Computed values

* zinc-blende gallium arsenide, Kᵢ migration, singly positive: r2SCAN migration energy barrier for 3D percolation 1.36 eV
* 4H-silicon carbide, Pᵢ migration, triply positive: RPA+ on HSE06's orbitals (remark: this method missed its lab check) migration energy within the (0 0 1) plane 1.48 eV